Simulation summary

Task: estimate the DFT-LDA result for Ca1 Eu1 O6 Ti2 (I-42m) (remark: another spin order may be lower).
Answer: magnetic moment 6.80 μB per formula unit

Task: estimate the r2SCAN meta-GGA result for Heusler Pd2MnIn.
Answer: magnetic moment 4.4 μB per formula unit

Task: estimate the HSE06 hybrid DFT result for inverse spinel nickel gallate (Imma) (remark: other calculations of this phase find no net moment).
Answer: magnetic moment 2.00 μB per formula unit

Task: estimate the r2SCAN meta-GGA result for Li2CdSnS4 (I-42m).
Answer: magnetic moment 0.00 μB per formula unit

Task: estimate the r2SCAN+rVV10 result for Ni1 S4 Ta2 (P-3m1).
Answer: magnetic moment 0.00 μB per formula unit

Task: estimate the r2SCAN+U result for SrLu2O4 (strontium lutetium oxide) (Cmcm).
Answer: magnetic moment 0.00 μB per formula unit

Q: What does r2SCAN meta-GGA give for Ga1 O2 Rb1 (Pna2_1)?
A: The magnetic moment is 0.00 μB per formula unit.

Q: What does r2SCAN meta-GGA give for H6 Os1 Sr2 (Fm-3m)?
A: The magnetic moment is 0.00 μB per formula unit.

Task: estimate the HSE06 hybrid DFT result for Co2 Sn1 Y1 (Fm-3m) (remark: other calculations of this phase find no net moment).
Answer: magnetic moment 3.31 μB per formula unit

Q: What does r2SCAN+U give for Fe1 O6 W1 Zn2 (P2_1/c)?
A: The magnetic moment is 0.00 μB per formula unit.

Task: estimate the r2SCAN meta-GGA result for F5 Sn1 Tl3 (Cmcm).
Answer: magnetic moment 0.00 μB per formula unit

Task: estimate the HSE06 hybrid DFT result for Mn3Co4Ga (I4/mmm).
Answer: magnetic moment 16.28 μB per formula unit

Q: What does r2SCAN meta-GGA give for Ba1 H1 O2 V1 (P4/mmm) (remark: other calculations of this phase find no net moment)?
A: The magnetic moment is 2.0 μB per formula unit.

Task: estimate the r2SCAN+rVV10 result for Ge1 Hg6 S4 Te4 (F-43m).
Answer: magnetic moment 0.00 μB per formula unit

Task: estimate the r2SCAN meta-GGA result for Ga1 In1 O5 Sn1 (P2/m).
Answer: magnetic moment 0.00 μB per formula unit

Q: What does r2SCAN meta-GGA give for Ca26 Li1 O27 (Fm-3m)?
A: The magnetic moment is 0.00 μB per formula unit.